First-principles data

Within r²SCAN, CuGeBO4 in I-4 is found to have a net magnetic moment of 0.00 μB/formula unit.
Within r²SCAN+rVV10, wurtzite-stannite MgCu2SiS4 is found to have a net moment per formula unit of 0.00 μB.
Within r²SCAN, rhombohedral potassium hexafluoroarsenate(V) (KAsF6) in R-3 is found to have a total spin moment of 0.00 μB per formula unit.
Within r²SCAN, tetragonal In2TaTi3 in P4/mmm is found to have a total magnetization of 0.00 μB per formula unit.
Ba2ZrNbO6 in R-3m was studied in r²SCAN, where its magnetic moment per formula unit equals 0.00 μB.
monoclinic ZrSc4O in C2/m was studied in r²SCAN+rVV10, where its magnetic moment equals 0.00 μB/formula unit.
triclinic Zr15O32Te in P1 was studied in PBE0, where its magnetic moment per formula unit equals 0.00 μB.
monoclinic Al2AgCr in Pm was studied in r²SCAN, where its total spin moment per formula unit equals 0.00 μB.
AlNb2O6 in P42/mnm was studied in r²SCAN, where its magnetic moment per formula unit equals 0.00 μB.
TiV5Ga2 in P-4m2 was studied in r²SCAN, where its magnetic moment equals 1.50 μB/formula unit.
orthorhombic Ti2AlN3 in Cmcm was studied in r²SCAN, where its magnetic moment per formula unit equals 0.00 μB.
Within r²SCAN+rVV10, rhombohedral Sc2Te2Se in R-3m is found to have a total magnetic moment per formula unit of 0.00 μB.
Within LDA, trigonal Rh9TaNp2 in P-3m1 (remark: another spin order may be lower) is found to have a net moment of 2.71 μB/formula unit.
Within r²SCAN, tetragonal NpK4F10 in I4/m is found to have a magnetic moment per formula unit of 1.00 μB.
Within r²SCAN, tetragonal CdPt3Co2 in P4/mmm (remark: the magnetic order is undecided) is found to have a total magnetic moment of 0.00 μB per formula unit.
Tl4IrO4 in C2/m was studied in r²SCAN (remark: another spin order may be lower), where its total magnetization equals 2.95 μB per formula unit.
Within r²SCAN, rhombohedral Ni15Co2Sc2 in R-3m is found to have a magnetic moment of 11.14 μB per formula unit.
orthorhombic Sc3TmO6 in Pcca was studied in r²SCAN (remark: 4f moments left out), where its net magnetic moment equals 0.00 μB/formula unit.
CsIn2CrCl6 in Cm was studied in r²SCAN+U, where its magnetic moment per formula unit equals 0.00 μB.
Within r²SCAN, monoclinic barium dichromate (BaCr2O7) in C2/c is found to have a total spin moment per formula unit of 0.00 μB.
Within BEEF-vdW, LiMnIrO6 in P312 (remark: doubtful; another spin order may be lower) is found to have a total spin moment of 1.01 μB per formula unit.
Within r²SCAN+rVV10, SnS2 in Fd-3m is found to have a total magnetic moment per formula unit of 0.00 μB.
Within PBEsol, tetragonal OsSmGe3 in I4mm (remark: another spin order may be lower) is found to have a net magnetic moment of 5.61 μB/formula unit.
triclinic Ni10SiGe in P-1 was studied in r²SCAN (remark: another spin order may be lower), where its magnetic moment equals 3.27 μB/formula unit.
Within r²SCAN, monoclinic NbTiO3N in P21 is found to have a total spin moment per formula unit of 0.00 μB.
Within PBEsol+SOC, tetragonal Pd2GdSi2 in I4/mmm (remark: other calculations of this phase find no net moment) is found to have a net magnetic moment of 6.98 μB/formula unit.
Within optB86b-vdW, rhombohedral Co3Ru in R-3m (remark: another spin order may be lower) is found to have a magnetic moment per formula unit of 4.40 μB.
Within r²SCAN+rVV10, cubic Mn2ZnTe4 in Fd-3m is found to have a magnetic moment per formula unit of 8.00 μB.
orthorhombic CaH3N in Pmmn was studied in r²SCAN, where its magnetic moment equals 0.00 μB per formula unit.
rhombohedral Ta4ErC5 in R-3m was studied in r²SCAN (remark: 4f moments left out), where its magnetic moment per formula unit equals 0.00 μB.
Within r²SCAN, orthorhombic FeW7Ta24 in Fmmm (remark: the magnetic order is undecided) is found to have a magnetic moment of 0.40 μB/formula unit.
Within r²SCAN, hexagonal MoFeN2 in P63mc is found to have a magnetic moment per formula unit of 0.00 μB.